tetragonal Ru$_{8}$Rh [I4/mmm, No. 139] by r2SCAN => volume 13.6 Å³/atom
GaSb$_{1-x}$As$_{x}$ (x = 0.756) [F-43m, No. 216], random-alloy phase by r2SCAN+rVV10 => volume 23.9 Å³/atom
monoclinic NbSeS [C2/m, No. 12] by HSE06+D3(BJ) => volume 18.8 Å³/atom
tetragonal AuInAl [P4/nmm, No. 129] by r2SCAN => volume 20.6 Å³/atom
tetragonal Cd$_{4}$Mn$_{5}$SbTe$_{8}$ [I-4m2, No. 119] by r2SCAN+rVV10 => volume 32.4 Å³/atom
tetragonal ordered Sc$_{0.5}$Al$_{0.5}$N [P4/nmm, No. 129], at 1.5 GPa by r2SCAN => volume 10.0 Å³/atom
monoclinic YCuTe$_{2}$ [P2/m, No. 10] by r2SCAN+rVV10 => volume 27.5 Å³/atom
tetragonal Pt$_{2}$CoRu$_{5}$Al$_{8}$ [I4/mmm, No. 139], (100) in-plane biaxial strain of -1% by PBEsol => volume 13.0 Å³/atom
trigonal CsKPF$_{6}$ [P3m1, No. 156] by LDA (remark: doubtful: it relaxed to a cell whose proportions differ from the given one's by over 8%) => volume 14.8 Å³/atom
KRhBr4 [C2/c] by r2SCAN+rVV10 => volume 31.0 Å³/atom
BaHfIr [P4/nmm] by r2SCAN => volume 32.4 Å³/atom
LiAg2Cl3 [Fmmm] by revTPSS => volume 20.0 Å³/atom
triclinic Co$_{4}$(HPO$_{2}$Cl)(H$_{2}$PO$_{2}$)$_{3}$Cl$_{4}$·4H$_{2}$O [P1, No. 1] by r2SCAN+U+rVV10 => volume 12.5 Å³/atom
monoclinic ordered Cd$_{0.75}$Zn$_{0.25}$Se [Cm, No. 8] by N12 => volume 26.9 Å³/atom
rhombohedral Nb$_{2}$CuAl$_{3}$ [R-3m, No. 166] by r2SCAN => volume 15.1 Å³/atom
cubic TiAl$_{3}$ by EAM (force field) => volume 16.6 Å³/atom
monoclinic Au$_{5}$SbS$_{4}$ [P2$_{1}$/c, No. 14] by r2SCAN+rVV10 => volume 22.8 Å³/atom
trigonal Re$_{2}$S$_{2}$SeTe [P3m1, No. 156] by r2SCAN+D3(BJ) => volume 19.9 Å³/atom
trigonal SrSn$_{2}$S$_{3}$ [P-3m1, No. 164] by PBEsol => volume 25.1 Å³/atom
triclinic Al$_{15}$V$_{3}$W$_{22}$O$_{96}$ [P1, No. 1] by r2SCAN => volume 15.3 Å³/atom
MoPt2-type WPt$_{2}$, (001) in-plane biaxial strain of +2% by OFR2 => volume 15.4 Å³/atom
Ba2LaAu [Pmmn] by PET-OMat-S (machine-learned potential) => volume 45.2 Å³/atom
tetragonal EuIrGe$_{3}$ [I4mm, No. 107] by vdW-DF2 => volume 22.5 Å³/atom
monoclinic Li$_{3}$CePu$_{2}$Se$_{6}$ [C2/m, No. 12] by r2SCAN => volume 24.8 Å³/atom
BaMgPH [P4/nmm] by r2SCAN => volume 22.1 Å³/atom
Hg3SSe2 [P3m1], -1.6% uniaxial strain along [11-20] by LDA => volume 26.9 Å³/atom
trigonal GeIBr [P-3m1, No. 164], m/n superlattice, m = 4, n = 4 by rev-vdW-DF2 => volume 32.6 Å³/atom
PtCd [P4/mmm] by TPSS => volume 17.1 Å³/atom
Al4P3As [P-4m2] by PBEsol => volume 21.0 Å³/atom
monoclinic Os$_{2}$Se$_{5}$ [C2/m, No. 12] by MACE-MPA-0 (machine-learned potential) => volume 25.3 Å³/atom
tetragonal SrPd$_{2}$Ag$_{4}$ [I4/mmm, No. 139] by r2SCAN => volume 19.2 Å³/atom
monoclinic Co$_{4}$Ni$_{2}$Ir$_{3}$ [C2/m, No. 12] by r2SCAN => volume 12.1 Å³/atom